DFT results

Compound & Symmetry & System & Theory & Result \\
\hline
hexagonal Ga2Pt3Sr & P6/mmm & - & HISS & second-order elastic constant C33 290.1 GPa; second-order elastic constant C44 62.60 GPa; ν (Hill average) 0.289; polycrystalline P-wave velocity 4.392 km/s; polycrystalline shear wave velocity 2.393 km/s; Debye temperature derived from elastic moduli 302.1 K \\
CaZn3In & I4mm & -2% biaxial strain in the (100) plane & MACE-MPA-0 (machine-learned potential) & V/N 21.0 A^3/atom \\